Calculated properties

When CdGeO3 [C2/c] is calculated with an independent-particle absorption spectrum (r²SCAN, shifted to HSE06's gap), the computed absorption onset relative to the band gap is 0.50 eV, the 589 nm birefringence is 0.040 and the real refractive index (589 nm) is 1.89. When WAg$_2$O$_4$ [Pnnm] (gap: HSE06, wavelength: 589, thickness: 500) is calculated with an independent-particle absorption spectrum (r²SCAN, shifted to HSE06's gap), the computed absorption onset relative to the band gap is 0.49 eV, the real refractive index (589 nm) is 2.26 and the 589 nm birefringence is 0.104. When LaSc(BO3)2 [R-3] is calculated with an independent-particle absorption spectrum (r²SCAN, shifted to HSE06's gap), the computed absorption onset relative to the band gap is 0.01 eV, the 589 nm birefringence is 0.059 and the real refractive index (589 nm) is 1.82.